Formula & Space group & Functional & Molar heat capacity at constant volume at 50 K [J/(mol K)] & Molar heat capacity at constant volume at 100 K [J/(mol K)] & Molar heat capacity at constant volume at 200 K [J/(mol K)] & Molar heat capacity at constant volume at 298 K [J/(mol K)] & Molar heat capacity at constant volume at 600 K [J/(mol K)] & Molar heat capacity at constant volume at 1000 K [J/(mol K)] \\
\hline
FeTi2O5 & Cmcm & r2SCAN+U & 16.0 & 55.2 & 117.6 & 150.4 & 184.0 & 193.6 \\
double perovskite tricalcium tungstate (Ca3WO6) & - & r2SCAN & 30 & 84 & 159 & 196 & 233 & 243 \\